Task: estimate the optB88-vdW result for Pd2Pt3Te (C2/m, monoclinic) (remark: doubtful: it includes the strain energy of another functional's geometry).
Answer: ΔH_mix relative to Pd5Te (C2/m) and Pt5Te (C2/m) -44.30 meV per atom